DFT results

At the r²SCAN level, V2CoPd (P4/mmm) shows a unit cell volume (Z = 1) of 50.54 Å³.
According to GGA-PBEsol, GdZrSb (I4/mmm) has a volume of the conventional unit cell (12 atoms) of 298.5 Å³.
At the optB88-vdW level, ZrMoN2 (P312) shows a volume of the unit cell (Z = 3) of 134.5 Å³.
According to r²SCAN, Cu2GaAlTe4 (I-4) has a unit cell volume of 437.9 Å³, a number of formula units Z of 2 and a volume per atom of 27.37 Å³.
At the revTPSS level, YSe2 (Immm) shows a cell volume V of 292.1 Å³ and a number of atoms in the cell of 12.
According to r2SCAN+rVV10, K3Ni2Br4Cl3 (Immm) has a volume of the unit cell (24 atoms) of 618.5 Å³.
According to r²SCAN, RbBaFe2O3N (P-1) has a unit cell volume (16 atoms) of 265.0 Å³.
According to GGA-PBE, Sr2BiNbO6 (P4/mmm) has a unit cell volume of 155.8 Å³ and a number of atoms in the cell of 10.
At the GGA-PBEsol level, Ti4SiN3 (P63/mmc) shows a volume of the unit cell (16 atoms) of 171.2 Å³ and a volume per atom of 10.70 Å³.
At the DFT-LDA level, GaAl2BAs4 (Cm) shows a cell volume V (16 atoms) of 317.8 Å³ and a volume per atom of 19.86 Å³.
At the r²SCAN level, TiTaCo6 (Pmm2) (remark: doubtful) shows a unit cell volume (8 atoms) of 96.56 Å³.
According to r²SCAN, Pd8AuAs2 (C2/m) has a cell volume of 351.6 Å³ and a number of formula units Z of 2.
According to r²SCAN, rocksalt NaBr has a unit cell volume (Z = 4) of 210.4 Å³.
At the r²SCAN level, ScNb2O6 (P21/c) shows a unit-cell volume of 213.4 Å³ and a number of formula units Z of 2.
At the r²SCAN level, BaPd3In2 (P6mm) shows a volume of the unit cell of 132.2 Å³ and a number of atoms in the cell of 6.
According to rev-vdW-DF2, PbZnS2 (P-6m2) has a unit cell volume (8 atoms) of 220.7 Å³.
According to r2SCAN+rVV10, Rb2TiIBr5 (I4mm) has a cell volume V (18 atoms) of 592.0 Å³ and a volume per atom of 32.89 Å³.
According to r²SCAN, Y3C5 (Cmmm) has a cell volume V (Z = 2) of 216.2 Å³.
According to RPBE, wolframite-type MnMoO4 (P2/c) has a unit cell volume of 143.2 Å³, a number of formula units Z of 2 and a volume per atom of 11.93 Å³.
At the PET-OMat-S (machine-learned potential) level, Fe7CoMnNi5 (P4mm) shows a unit cell volume of 156.1 Å³ and a number of atoms in the cell of 14.
According to r2SCAN+U, LaNiB3O7 (Cmme) has a unit-cell volume (Z = 4) of 438.2 Å³.
At the r2SCAN+rVV10 level, MgBe2Te3 (Cc) shows a unit cell volume of 617.3 Å³ and a number of atoms in the cell of 24.
At the HISS level, Ti2VSi2 (P4/mbm) shows a cell volume of 140.7 Å³ and a number of atoms in the cell of 10.
According to r²SCAN, CaPtSn (Pnma) has a unit cell volume of 268.6 Å³, a number of formula units Z of 4 and a volume per atom of 22.38 Å³.